Task: estimate the DFT-PBEsol result for the Sn2InPd8 (001) surface [Immm, #71] (t_film = 6.1 Å).
Answer: surface energy 1.58 J/m²